First-principles data

compound & space group & theory & mean linear thermal expansion at 300 K in the full quasi-harmonic approximation by r2SCAN [10⁻⁶/K] & share of the positive part of the expansion at 300 K that modes with a negative Grüneisen parameter cancel, by r2SCAN [%] \\
\hline
PrTl$_{2}$ & Cmmm & r2SCAN & 21.6 & 0.00 \\
BaCr$_{2}$O$_{4}$ & Pmmn & r2SCAN & 6.6 & 0.00 \\